Task: estimate the r2SCAN+D3(BJ) result for triclinic C14H22Cl2Cu2N4O2 (space group P-1).
Answer: lattice constant b 8.260 Å, lattice constant c 12.76 Å, density 1.852 g/cm³, mean distance to the nearest neighbour 1.232 Å, shortest distance from N to its first shell of neighbours 1.341 Å and longest distance from N to its first shell of neighbours 1.449 Å

Q: What does DFT (r2SCAN) give for an As substitutional on Te (next to 5 Pb and 1 Sn) in monoclinic Pb3Sn2HgTe6 (space group Pm) (1-in-12 replacement)?
A: The lattice constant b is 4.465 Å, the mean distance from the doped site to its 6 nearest neighbours is 3.044 Å and the change in volume per atom is -2.214 %.

Task: estimate the DFT (PBEsol) result for ZnV2O6 (space group C2).
Answer: lattice constant b 3.606 Å, lattice constant c 6.735 Å, density 3.654 g/cm³, mean distance to the nearest neighbour 1.733 Å, β of the conventional cell 95.35 ° and shortest distance from Zn to its first shell of neighbours 1.909 Å